Simulation summary

r2SCAN run on TiMnOs₂ (Fm3̄m, No. 225) (remark: the magnetic order is undecided) finished: total magnetic moment = 3.18 μB/formula unit
r2SCAN run on BaAlF₅ (P2₁, No. 4) finished: magnetic moment = 0.00 μB per formula unit
r2SCAN run on Sc2AsSe (P63/mmc) finished: magnetic moment per formula unit = 0.00 μB
r2SCAN run on Ca₅Pd₂₄Ag₃ (Cmm2, No. 35) finished: net magnetic moment = 0.00 μB/formula unit
r2SCAN run on Zr₃GeO (Cmcm, No. 63) finished: total magnetic moment per formula unit = 0.00 Bohr magnetons
r2SCAN+U run on Ra₂YbMoO₆ (R3̄m, No. 166) finished: total spin moment = 0.00 μB per formula unit
r2SCAN run on Ir2Si (Pnma) finished: total spin moment per formula unit = 0.00 μB
r2SCAN run on PtPdNi₃ (Imm2, No. 44) (remark: another spin order may be lower) finished: net magnetic moment = 3.03 μB/formula unit